{"formula": "InCuTi", "sg": "P63/mmc, #194", "xc": "mBEEF", "cell volume V [Å³]": 98.60, "number of formula units Z": 2}
{"formula": "AuCo8", "sg": "I4/mmm, #139", "xc": "r2SCAN meta-GGA", "cell volume V (18 atoms) [Å³]": 208.4, "volume per atom [Å³]": 11.58}
{"formula": "Cu2BaSi2", "sg": "I4/mmm, #139", "xc": "r2SCAN meta-GGA", "cell volume V [Å³]": 188.5, "number of atoms in the cell": 10, "volume per atom [Å³]": 18.85}
{"formula": "Sr4Ba2N3H3", "sg": "C2/m, #12", "xc": "PET-MAD-S 1.6 (machine-learned potential)", "cell volume V [Å³]": 499.6, "number of formula units Z": 2}
{"formula": "magnesium chloride", "sg": "R-3m, #166", "xc": "GGA-PBE", "cell volume V (hexagonal axes) [Å³]": 238.0, "number of formula units Z": 3}
{"formula": "iridium(III) sulfide", "sg": "Pbcn, #60", "xc": "r2SCAN+rVV10", "cell volume V (20 atoms) [Å³]": 313.4}
{"formula": "ZnPtZr6", "sg": "Pm-3, #200", "xc": "r2SCAN meta-GGA", "cell volume V [Å³]": 163.3, "number of formula units Z": 1}
{"formula": "A15 niobium-germanium", "sg": "Pm-3n, #223", "xc": "GGA-PBE", "cell volume V (8 atoms) [Å³]": 137.4}
{"formula": "2H-SiGe", "xc": "GGA-PBE", "cell volume V (4 atoms) [Å³]": 88.30}
{"formula": "tungsten trisulfide", "sg": "P4/ncc, #130", "xc": "GGA-PBEsol", "cell volume V [Å³]": 384.9, "number of atoms in the cell": 16, "volume per atom [Å³]": 24.06}
{"formula": "Sn3S5Se", "sg": "P3m1, #156", "xc": "PET-OMAD-S+D3(BJ) (machine-learned potential)", "cell volume V (Z = 1) [Å³]": 192.9}
{"formula": "VTaC2", "sg": "R-3m, #166", "xc": "r2SCAN+rVV10", "cell volume V (hexagonal axes, Z = 3) [Å³]": 120.6}
{"formula": "Sc7Sn2Te2", "sg": "Imm2", "xc": "GGA-PBEsol", "cell volume V [Å³]": 513.9, "number of formula units Z": 2, "volume per atom [Å³]": 23.36}
{"formula": "W3MoS6Se2", "sg": "Imm2", "xc": "DFT-LDA", "cell volume V (24 atoms) [Å³]": 424.3, "volume per atom [Å³]": 17.68}
{"formula": "wurtzite CdS", "sg": "P63mc", "xc": "WC", "cell volume V (4 atoms) [Å³]": 97.93}
{"formula": "rocksalt sodium fluoride", "sg": "Fm-3m, #225", "xc": "r2SCAN+D3", "cell volume V (8 atoms) [Å³]": 94.96, "volume per atom [Å³]": 11.87}
{"formula": "Ti2VMo3", "sg": "Cmmm", "xc": "r2SCAN meta-GGA", "cell volume V (Z = 4) [Å³]": 365.3}
{"formula": "MoSSe", "sg": "P-3m1, #164", "xc": "PET-OMAD-S+D3(BJ) (machine-learned potential)", "cell volume V (Z = 2) [Å³]": 104.8, "volume per atom [Å³]": 17.46}
{"formula": "Hf3Si3N8", "sg": "Imm2, #44", "xc": "MACE-MPA-0 (machine-learned potential)", "cell volume V (Z = 2) [Å³]": 330.0, "volume per atom [Å³]": 11.79}
{"formula": "BeCd2MgSSe3", "sg": "Pm, #6", "xc": "HSE06 hybrid DFT", "cell volume V [Å³]": 193.6, "number of atoms in the cell": 8}
{"formula": "NbOsSb", "sg": "F-43m", "xc": "r2SCAN meta-GGA", "cell volume V [Å³]": 238.3, "number of formula units Z": 4}
{"formula": "ZrRh", "sg": "Pnma", "xc": "HSE12s", "cell volume V (Z = 4) [Å³]": 142.5}
{"formula": "TiV2NbO8", "sg": "Pmmm", "xc": "GGA-PBE", "cell volume V [Å³]": 129.0, "number of atoms in the cell": 12}
{"formula": "Pd4Zr3Sb4", "sg": "I-42m, #121", "xc": "HSE06 hybrid DFT", "cell volume V [Å³]": 498.4, "number of formula units Z": 2}
{"formula": "InGa2UCl8", "sg": "P2/m", "xc": "r2SCAN+rVV10", "cell volume V [Å³]": 381.8, "number of atoms in the cell": 12}
{"formula": "Fe4CaO6", "sg": "Cmcm, #63", "xc": "r2SCAN+rVV10", "cell volume V (44 atoms) [Å³]": 454.5}
{"formula": "Zn4Cd2Sc8MgLi", "sg": "P2/m, #10", "xc": "PET-OMat-S (machine-learned potential)", "cell volume V [Å³]": 326.9, "number of formula units Z": 1}
{"formula": "PbSn3SSeTe2", "sg": "I4mm, #107", "xc": "PET-OMat-S (machine-learned potential)", "cell volume V (Z = 4) [Å³]": 980.0}
{"formula": "Si5Sn", "sg": "P3m1, #156", "xc": "LAK", "cell volume V (6 atoms) [Å³]": 137.1}
{"formula": "B2 FeCo", "sg": "Pm-3m", "xc": "GGA-PBE", "cell volume V [Å³]": 22.94, "number of atoms in the cell": 2}
{"formula": "HfPtGa", "sg": "P-6m2", "xc": "GGA-PBEsol", "cell volume V [Å³]": 49.41, "number of formula units Z": 1}
{"formula": "Al2InN3", "sg": "Imm2, #44", "xc": "vdW-DF-cx", "cell volume V [Å³]": 144.0, "number of formula units Z": 2}